Calculated properties

Task: estimate the DFT-PBEsol result for B1 BeO.
Answer: E − EWZ 431.4 meV/atom